Simulation summary

compound	space group	system	method	remark	result
InSbSe$_2$ (11$\bar{2}$0)	R$\bar{3}$m, no. 166	14.6 Å slab	r2SCAN	-	surface energy 0.31 J/m2
SrAlGe	P6$_3$/mmc, no. 194	-	r2SCAN	-	resistivity times mean free path along worst axis 25.2 ×10⁻¹⁶ Ω m²
Ta9Te8	P1	-	r2SCAN	-	states at Fermi level with spin-orbit coupling 0.40 per eV per atom
Cu$_8$In$_3$Sn	P3m1, no. 156	-	r2SCAN	-	unscreened plasma energy of free electrons 6.27 eV; least unscreened plasma energy over polarisations 5.63 eV; lowest plasmon 13.60 eV; plasmonic quality −ε1/ε2 at 633 nm 0.96; sunlight absorbed by an opaque piece 24 %; daylight through a 10 nm film 19 %
HgGaTeCl	P3m1, no. 156	-	r2SCAN+rVV10	-	nearest neighbours (Ga–Cl) 2.15 Å; nearest neighbours (Ga–Te) 2.63 Å; nearest neighbours (Hg–Cl) 3.54 Å
Ba$_2$Cu(AsO$_4$)$_2$	C2/m, no. 12	-	r2SCAN	-	net magnetic moment 0.00 μB/atom
tetragonal ZrSiO$_4$(100)/orthorhombic KAuO$_2$(011)	-	-	r2SCAN+rVV10 with HSE06 band edges	-	valence offset (film less substrate) -1.19 eV; conduction offset (film less substrate) 2.40 eV
La$_4$Ge$_2$As	I$\bar{4}$2d, no. 122	-	r2SCAN	-	magnetisation 0.034 T; spin polarisation at Fermi level 20 %
cubic MgAg(100)/trigonal SrGeTeO$_6$(11$\bar{2}$2)	-	-	r2SCAN+rVV10	-	shortest distance across 1.90 Å; interface dipole -0.289 eV
YPt$_3$Zn$_2$	P6/mmm, no. 191	-	r2SCAN	-	states at the Fermi level per eV per atom of its element (Y 4d) 0.76; states at the Fermi level per eV per atom of its element (Pt 5d) 0.23; states at the Fermi level per eV per atom of its element (Zn 3d) 0.018
Fr$_3$CuF$_6$	P$\bar{1}$, no. 2	-	r2SCAN	-	formation energy -2.50 eV/atom
LaMgAgAl	F$\bar{4}$3m, no. 216	-	r2SCAN	metallic, and in good metals electrons carry most of the heat	bulk over shear modulus 2.36; longitudinal sound speed 4.14 km/s; transverse sound speed 2.15 km/s; mean sound speed 2.41 km/s; Debye temperature 251 K; minimum lattice thermal conductivity 0.57 W/(m K)